Calculated properties

According to r²SCAN+rVV10, Fe$_{8}$Ga [I4/mmm, tetragonal] has a conventional cell volume of 213.1 Å³, a number of formula units Z of 2 and a volume per atom of 11.84 Å³.
At the DFT (PBEsol) level, NaCaLa(O$_{2}$)F$_{4}$ [Cm, monoclinic] shows a conventional cell volume of 266.4 Å³ and a number of formula units Z of 2.
According to DFT (PBEsol), BSi$_{2}$P [I$\bar{4}$2d, tetragonal] has a unit cell volume (Z = 4) of 241.5 Å³ and a volume per atom of 15.09 Å³.
According to DFT (PBEsol), LaLiOSe [P4/nmm, tetragonal] has a unit-cell volume (Z = 2) of 147.0 Å³.
At the r2SCAN meta-GGA level, CuAuIn$_{4}$ [P4/mmm, tetragonal] shows a volume of the unit cell (Z = 1) of 133.7 Å³ and a volume per atom of 22.29 Å³.
According to r²SCAN+rVV10, C10H12N4O5 [P-1] has a volume of the unit cell of 528.2 Å³ and a number of atoms in the cell of 62.
According to MACE-MPA-0 (machine-learned potential), ordered Zr$_{0.5}$Hf$_{0.5}$O$_{2}$ [I$\bar{4}$m2, tetragonal] has a unit-cell volume of 175.6 Å³ and a number of atoms in the cell of 12.
According to r²SCAN+U+rVV10, CeFeBr$_{6}$ [P$\bar{3}$1m, trigonal] has a conventional cell volume (8 atoms) of 254.2 Å³.